First-principles data

## PdPtZr6 (space group I4/mmm)
r2SCAN results
intraband plasma frequency: 3.49 eV
vF,rms: 3.69 ×10⁵ m/s
electrical resistivity times electron MFP: 16.3 ×10⁻¹⁶ Ω m²
minimum plasma energy ħω_p: 3.05 eV
max. plasma freq.: 3.70 eV
ρλ product along the best axis: 14.6 ×10⁻¹⁶ Ω m²

## Nb2MoCo (space group P4/mmm)
r2SCAN results
intraband plasma frequency: 5.36 eV
vF,rms: 5.41 ×10⁵ m/s
electrical resistivity times electron MFP: 10.5 ×10⁻¹⁶ Ω m²
minimum plasma energy ħω_p: 5.17 eV
max. plasma freq.: 5.73 eV
ρλ product along the best axis: 9.09 ×10⁻¹⁶ Ω m²

## BiPt9Sn2 (space group P4/mmm)
r2SCAN results
intraband plasma frequency: 2.56 eV
vF,rms: 3.86 ×10⁵ m/s
electrical resistivity times electron MFP: 30.5 ×10⁻¹⁶ Ω m²
minimum plasma energy ħω_p: 1.93 eV
max. plasma freq.: 2.83 eV
ρλ product along the best axis: 25.2 ×10⁻¹⁶ Ω m²

## ScZrSi (space group P-62m)
r2SCAN results
intraband plasma frequency: 1.51 eV
vF,rms: 1.48 ×10⁵ m/s
electrical resistivity times electron MFP: 34.4 ×10⁻¹⁶ Ω m²
minimum plasma energy ħω_p: 1.36 eV
max. plasma freq.: 1.57 eV
ρλ product along the best axis: 30.9 ×10⁻¹⁶ Ω m²

## Al4PdRh5 (space group P4/mmm)
r2SCAN results
intraband plasma frequency: 4.05 eV
vF,rms: 4.19 ×10⁵ m/s
electrical resistivity times electron MFP: 13.8 ×10⁻¹⁶ Ω m²
minimum plasma energy ħω_p: 2.18 eV
max. plasma freq.: 4.71 eV
ρλ product along the best axis: 10.3 ×10⁻¹⁶ Ω m²

## AlCa6Mg3 (space group P2_1/m)
r2SCAN results
intraband plasma frequency: 2.50 eV
vF,rms: 3.30 ×10⁵ m/s
electrical resistivity times electron MFP: 28.6 ×10⁻¹⁶ Ω m²
minimum plasma energy ħω_p: 2.18 eV
max. plasma freq.: 2.69 eV
ρλ product along the best axis: 24.6 ×10⁻¹⁶ Ω m²

## SrNi5Si3 (space group Cmcm)
r2SCAN results
intraband plasma frequency: 3.03 eV
vF,rms: 3.32 ×10⁵ m/s
electrical resistivity times electron MFP: 19.0 ×10⁻¹⁶ Ω m²
minimum plasma energy ħω_p: 2.64 eV
max. plasma freq.: 3.50 eV
ρλ product along the best axis: 14.6 ×10⁻¹⁶ Ω m²

## B4DyV (space group Pbam)
r2SCAN results
intraband plasma frequency: 1.85 eV
vF,rms: 2.82 ×10⁵ m/s
electrical resistivity times electron MFP: 43.9 ×10⁻¹⁶ Ω m²
minimum plasma energy ħω_p: 1.47 eV
max. plasma freq.: 2.26 eV
ρλ product along the best axis: 33.4 ×10⁻¹⁶ Ω m²

## B4MgW (space group Immm)
r2SCAN results
intraband plasma frequency: 4.42 eV
vF,rms: 6.00 ×10⁵ m/s
electrical resistivity times electron MFP: 16.6 ×10⁻¹⁶ Ω m²
minimum plasma energy ħω_p: 3.13 eV
max. plasma freq.: 4.98 eV
ρλ product along the best axis: 13.3 ×10⁻¹⁶ Ω m²

## As2CoHf3Zr3 (space group P-62m)
r2SCAN results
intraband plasma frequency: 3.38 eV
vF,rms: 3.57 ×10⁵ m/s
electrical resistivity times electron MFP: 15.8 ×10⁻¹⁶ Ω m²
minimum plasma energy ħω_p: 1.99 eV
max. plasma freq.: 5.13 eV
ρλ product along the best axis: 7.06 ×10⁻¹⁶ Ω m²

## Al5RuY (space group P4/mmm)
r2SCAN results
intraband plasma frequency: 4.71 eV
vF,rms: 6.94 ×10⁵ m/s
electrical resistivity times electron MFP: 15.6 ×10⁻¹⁶ Ω m²
minimum plasma energy ħω_p: 4.06 eV
max. plasma freq.: 5.01 eV
ρλ product along the best axis: 13.6 ×10⁻¹⁶ Ω m²

## Bi2PdSb2Sr4 (space group C2/m)
r2SCAN+rVV10 results
intraband plasma frequency: 0.84 eV
vF,rms: 3.91 ×10⁵ m/s
electrical resistivity times electron MFP: 283 ×10⁻¹⁶ Ω m²
minimum plasma energy ħω_p: 0.63 eV
max. plasma freq.: 1.05 eV
ρλ product along the best axis: 187 ×10⁻¹⁶ Ω m²